DFT results

crystal  symmetry  system  functional  remark  result
WOF4  I4, no. 79  vanadium at the W position, at the chemical potential limit most favorable to the defect  r2SCAN+rVV10 with HSE06 band edges  -  E_f(q = 0, E_F = E_VBM) 2.37 eV; E_f(q = -1, E_F = E_VBM) 4.85 eV
HfSiS(001) on top of Ca3V2O8(100)  -  -  r2SCAN+rVV10 with HSE06 band edges  this method failed a lab check: a barrier's change between two metals on one substrate  electron barrier height 0.65 eV; hole barrier height 4.35 eV
CaZr2Ru2  I4/mmm  -  PET-OMat-S (machine-learned potential)  -  bulk elastic modulus 98 GPa
ZnSnF6  R-3  interstitial F, in the growth that favours it most  r2SCAN with HSE06 band edges  -  E_f(q = +1, E_F = E_VBM) 1.17 eV; E_f(q = 0, E_F = E_VBM) 2.33 eV; E_f(q = -1, E_F = E_VBM) 4.72 eV